Computed values

cubic mercury telluride (F4̄3m) was studied in revTPSS, where its volume of the conventional unit cell (8 atoms) equals 284.9 Å³.

Within DFT (LDA), GeSc₂Te₃S (Imm2) is found to have a volume of the conventional unit cell (14 atoms) of 355.7 Å³ and a volume per atom of 25.41 Å³.